Computed values

formula	space group	theory	cell volume (Z = 2) [Å³]
KBaRuO₄	I4mm	DFT-r2SCAN	206.4